| Compound | Space group | Functional | Result |
|---|---|---|---|
| TlSbS2 | P21/m | PBE | volume of the unit cell 220.8 Å³; number of formula units Z 2 |
| platinum | - | revPBE | unit cell volume (4 atoms) 63.17 Å³; volume per atom 15.79 Å³ |
| Ag2ZnBr2I2 | P1 | PET-MAD-S 1.6 (machine-learned potential) | conventional cell volume 230.9 Å³; number of atoms in the cell 7; volume per atom 32.99 Å³ |
| RbPSe6 | Pca21, #29 | r²SCAN+D4 | unit cell volume 955.8 Å³; number of formula units Z 4 |
| BaPbHfZrO6 | Cm, #8 | PBEsol | unit-cell volume (Z = 2) 288.1 Å³; volume per atom 14.41 Å³ |
| CaCdAsCl | R-3m, #166 | HSE06+D3(BJ) | volume of the conventional unit cell (hexagonal axes) 571.0 Å³; number of formula units Z 6 |
| BiAlSb2S6 | R3m, #160 | r²SCAN+D3(BJ) | unit cell volume (hexagonal axes) 693.4 Å³; number of atoms in the cell 30; volume per atom 23.11 Å³ |
| Hf8V | I4/mmm, #139 | PET-OMat-S (machine-learned potential) | unit-cell volume 385.9 Å³; number of atoms in the cell 18; volume per atom 21.44 Å³ |
| antifluorite dirubidium selenide | Fm-3m, #225 | optB88-vdW | conventional cell volume (Z = 4) 520.8 Å³ |
| Sn3PbTe4 | Pm-3m, #221 | MACE-MPA-0 (machine-learned potential) | conventional cell volume (8 atoms) 267.6 Å³ |
| caesium peroxide | Cmce, #64 | PET-OMAD-S (machine-learned potential) | volume of the unit cell (16 atoms) 400.7 Å³ |
| Nb5W | Cmmm, #65 | r2SCAN | conventional cell volume 210.7 Å³; number of formula units Z 2; volume per atom 17.56 Å³ |